Simulation summary

Ce4ON3 (space group Cmmm)
functional: DFT (r2SCAN)
unit-cell volume (16 atoms): 261.1 Å³

NiSi2 (space group I4/mmm)
functional: GFN1-xTB (tight binding)
remark: doubtful: it relaxed to a cell whose proportions differ from the given one's by over 8%
unit-cell volume: 91.67 Å³
number of formula units Z: 2

B2 MgSc
functional: DFT (r2SCAN)
unit-cell volume: 46.58 Å³
number of atoms in the cell: 2

Co2HfB2 (space group Fddd)
functional: DFT (r2SCAN)
unit-cell volume (Z = 8): 431.2 Å³